First-principles data

Ag3F8 (P21/c) by DFT-r2SCAN -> vibrational contribution to the entropy at 50 K 38 J/(mol K), vibrational contribution to the entropy at 100 K 103 J/(mol K), vibrational contribution to the entropy at 200 K 219 J/(mol K), vibrational contribution to the entropy at 298 K 306 J/(mol K), vibrational contribution to the entropy at 600 K 482 J/(mol K), vibrational contribution to the entropy at 1000 K 618 J/(mol K)
BaAgSF (P4/nmm) by DFT-r2SCAN -> vibrational contribution to the entropy at 50 K 24.8 J/(mol K), vibrational contribution to the entropy at 100 K 61.6 J/(mol K), vibrational contribution to the entropy at 200 K 117.2 J/(mol K), vibrational contribution to the entropy at 298 K 154.0 J/(mol K), vibrational contribution to the entropy at 600 K 222.0 J/(mol K), vibrational contribution to the entropy at 1000 K 272.4 J/(mol K)
Zn(O2)F2 (P2/c) by r2SCAN+rVV10 -> vibrational contribution to the entropy at 50 K 23.0 J/(mol K), vibrational contribution to the entropy at 100 K 58.5 J/(mol K), vibrational contribution to the entropy at 200 K 114.5 J/(mol K), vibrational contribution to the entropy at 298 K 154.5 J/(mol K), vibrational contribution to the entropy at 600 K 232.0 J/(mol K), vibrational contribution to the entropy at 1000 K 292.5 J/(mol K)
Rb3Al2(PO4)3 (Cmc21) by DFT-r2SCAN -> vibrational contribution to the entropy at 50 K 64 J/(mol K), vibrational contribution to the entropy at 100 K 160 J/(mol K), vibrational contribution to the entropy at 200 K 314 J/(mol K), vibrational contribution to the entropy at 298 K 436 J/(mol K), vibrational contribution to the entropy at 600 K 706 J/(mol K), vibrational contribution to the entropy at 1000 K 938 J/(mol K)
Sr2RhRuO6 (R-3) by DFT-r2SCAN -> vibrational contribution to the entropy at 50 K 14 J/(mol K), vibrational contribution to the entropy at 100 K 58 J/(mol K), vibrational contribution to the entropy at 200 K 149 J/(mol K), vibrational contribution to the entropy at 298 K 223 J/(mol K), vibrational contribution to the entropy at 600 K 378 J/(mol K), vibrational contribution to the entropy at 1000 K 501 J/(mol K)
InGa2CrS6 (C2/c) by DFT-r2SCAN -> vibrational contribution to the entropy at 50 K 28 J/(mol K), vibrational contribution to the entropy at 100 K 88 J/(mol K), vibrational contribution to the entropy at 200 K 200 J/(mol K), vibrational contribution to the entropy at 298 K 284 J/(mol K), vibrational contribution to the entropy at 600 K 448 J/(mol K), vibrational contribution to the entropy at 1000 K 573 J/(mol K)
Ca3Al2P4 (C2/c) by DFT-r2SCAN -> vibrational contribution to the entropy at 50 K 14.4 J/(mol K), vibrational contribution to the entropy at 100 K 61.2 J/(mol K), vibrational contribution to the entropy at 200 K 159.3 J/(mol K), vibrational contribution to the entropy at 298 K 234.0 J/(mol K), vibrational contribution to the entropy at 600 K 381.6 J/(mol K), vibrational contribution to the entropy at 1000 K 493.2 J/(mol K)
Ag2GaAlSe4 (I-4) by r2SCAN+rVV10 -> vibrational contribution to the entropy at 50 K 60.8 J/(mol K), vibrational contribution to the entropy at 100 K 134.4 J/(mol K), vibrational contribution to the entropy at 200 K 242.4 J/(mol K), vibrational contribution to the entropy at 298 K 314.4 J/(mol K), vibrational contribution to the entropy at 600 K 449.6 J/(mol K), vibrational contribution to the entropy at 1000 K 550.4 J/(mol K)
Mg2Ga2Se3S2 (P-3m1) by r2SCAN+rVV10 -> vibrational contribution to the entropy at 50 K 27.0 J/(mol K), vibrational contribution to the entropy at 100 K 90.0 J/(mol K), vibrational contribution to the entropy at 200 K 200.7 J/(mol K), vibrational contribution to the entropy at 298 K 279.0 J/(mol K), vibrational contribution to the entropy at 600 K 429.3 J/(mol K), vibrational contribution to the entropy at 1000 K 541.8 J/(mol K)
TbMoO4F (P21/c) by DFT-r2SCAN -> vibrational contribution to the entropy at 50 K 12.6 J/(mol K), vibrational contribution to the entropy at 100 K 43.4 J/(mol K), vibrational contribution to the entropy at 200 K 105.0 J/(mol K), vibrational contribution to the entropy at 298 K 154.0 J/(mol K), vibrational contribution to the entropy at 600 K 258.3 J/(mol K), vibrational contribution to the entropy at 1000 K 342.3 J/(mol K)
NiPt3 (P4/mmm) by DFT-r2SCAN -> vibrational contribution to the entropy at 50 K 17.2 J/(mol K), vibrational contribution to the entropy at 100 K 54.8 J/(mol K), vibrational contribution to the entropy at 200 K 112.4 J/(mol K), vibrational contribution to the entropy at 298 K 149.6 J/(mol K), vibrational contribution to the entropy at 600 K 217.6 J/(mol K), vibrational contribution to the entropy at 1000 K 268.4 J/(mol K)
lead(II) titanate (PbTiO3) (R-3) by r2SCAN+rVV10 -> vibrational contribution to the entropy at 50 K 14.5 J/(mol K), vibrational contribution to the entropy at 100 K 37.5 J/(mol K), vibrational contribution to the entropy at 200 K 80.5 J/(mol K), vibrational contribution to the entropy at 298 K 116.5 J/(mol K), vibrational contribution to the entropy at 600 K 193.0 J/(mol K), vibrational contribution to the entropy at 1000 K 254.0 J/(mol K); vs experiment: PbTiO3 (P4mm): standard entropy = 112 J/(mol K) (298 K)
Ba6Mg11F34 (P-1) by DFT-r2SCAN -> vibrational contribution to the entropy at 50 K 92 J/(mol K), vibrational contribution to the entropy at 100 K 321 J/(mol K), vibrational contribution to the entropy at 200 K 816 J/(mol K), vibrational contribution to the entropy at 298 K 1214 J/(mol K), vibrational contribution to the entropy at 600 K 2020 J/(mol K), vibrational contribution to the entropy at 1000 K 2652 J/(mol K)
NaVSe2 (R-3m) by DFT-r2SCAN -> vibrational contribution to the entropy at 50 K 13.2 J/(mol K), vibrational contribution to the entropy at 100 K 47.2 J/(mol K), vibrational contribution to the entropy at 200 K 102.8 J/(mol K), vibrational contribution to the entropy at 298 K 140.0 J/(mol K), vibrational contribution to the entropy at 600 K 208.0 J/(mol K), vibrational contribution to the entropy at 1000 K 258.4 J/(mol K)
BaSm2O4 (Pnma) by DFT-r2SCAN -> vibrational contribution to the entropy at 50 K 17.5 J/(mol K), vibrational contribution to the entropy at 100 K 56.0 J/(mol K), vibrational contribution to the entropy at 200 K 128.8 J/(mol K), vibrational contribution to the entropy at 298 K 185.5 J/(mol K), vibrational contribution to the entropy at 600 K 298.2 J/(mol K), vibrational contribution to the entropy at 1000 K 385.0 J/(mol K)
MgZn2-type YbCd2 by DFT-r2SCAN -> vibrational contribution to the entropy at 50 K 30.9 J/(mol K), vibrational contribution to the entropy at 100 K 70.8 J/(mol K), vibrational contribution to the entropy at 200 K 119.4 J/(mol K), vibrational contribution to the entropy at 298 K 148.5 J/(mol K), vibrational contribution to the entropy at 600 K 200.4 J/(mol K), vibrational contribution to the entropy at 1000 K 238.5 J/(mol K)